With r2SCAN meta-GGA, we obtain for NpCuPO (P4/nmm, tetragonal) a magnetic moment per atom of 0.8 μ_B/atom.

With r²SCAN+rVV10, we obtain for NaF(100) [Fm-3m] deposited on LuNbO4(010) [C2/c] a work of separation of 0.380 J m-2, a shortest interfacial contact distance of 2.24 angstrom and an interface dipole of -2.54 eV.